First-principles data

amorphous antimony-tellurium-selenium (28 at.% Sb, 20 at.% Te and 52 at.% Se); r²SCAN+rVV10 (remark: a learned potential made the glass; this method failed its lab check; its conductivities tend to be low); Allen-Feldman thermal conductivity at 300 K 0.168 W/(m K); thermal diffusivity at 300 K 0.131 mm²/s
Pb3Cd2S3Te2 [R3m, #160], +1.5% [1-100] uniaxial strain; WC; theoretical smallest direct gap 0.880 eV
Sr2AgAs [R-3m, #166]; TM; hole mass (harmonic mean over directions) 0.299 m_e
GaP(110) on a Dy2O3(110) substrate; r²SCAN+rVV10 with HSE06 band edges (remark: 4f levels left out); valence offset (film less substrate) 2.93 eV; conduction offset (film less substrate) -0.35 eV
HfTiO4 [P-1], interstitial H; r²SCAN with HSE06 band edges (remark: further charges may be stable); zero phonon line (hole capture at charge 0) 4.04 eV; relaxation energy (hole capture at charge 0) 0.62 eV; mean phonon energy (hole capture at charge 0) 84 meV; lower bound on the Huang Rhys factor (hole capture at charge 0) 7.3; classical barrier to nonradiative capture (hole capture at charge 0) 4.76 eV; emission peak if radiative (hole capture at charge 0) 3.43 eV
amorphous La21Zr15.8O63.2; r²SCAN+rVV10 (remark: a learned potential made the glass); electronic dielectric constant 4.39; static dielectric constant 24.7
FrCr(CO3)2 [R-3, #148]; r²SCAN+U; other spins edge below the valence band top 0.49 eV; other spins edge above the conduction band bottom 0.70 eV
Mg6NbGa12 [R-3, #148]; r²SCAN; permittivity at 633 nm (ε1) -27; permittivity at 633 nm (ε2) 35
TlGaAl2As4 [P-42_1m, #113]; HSE06; theoretical least direct gap 1.03 eV
trirutile zinc tantalate, native oxygen interstitial; r²SCAN with HSE06 band edges; transition level above valence band (0/-2) 2.46 eV; transition level below conduction band (0/-2) 2.00 eV
In2Ga6Se7S [P3m1, #156], +0.5% (0001) biaxial strain; HSE06+D3(BJ); lowest optical phonon at the zone centre (negative if imaginary) 14.06 cm⁻¹
ZnInPS (11-20) [R3m, #160], t_film = 4.0 Å; HSE06; surface energy 0.42 J/m²